Simulation summary

We ran PBEsol on 1T-LiTiSe2 (P-3m1, no. 164) and found that its volume of the conventional unit cell (4 atoms) is 70.64 Å³.

When orthorhombic Si4C3Ge (Pmm2, no. 25) is calculated with rev-vdW-DF2, the unit cell volume (Z = 1) is 110.5 Å³.